DFT results

With r2SCAN+U, we obtain for FeVO4·H2O in P-1 a bulk over shear modulus of 1.55, a longitudinal sound speed of 6.04 km/s, a transverse sound speed of 3.55 km/s, a mean sound speed of 3.94 km/s, a Debye temperature of 533 K and a minimum lattice thermal conductivity of 1.5 W/(m K).

With r2SCAN+rVV10, we obtain for BaMnSb2 in I4/mmm (remark: metallic, and in good metals electrons carry most of the heat) a bulk over shear modulus of 1.41, a longitudinal sound speed of 3.72 km/s, a transverse sound speed of 2.25 km/s, a mean sound speed of 2.48 km/s, a Debye temperature of 237 K and a minimum lattice thermal conductivity of 0.47 W/(m K).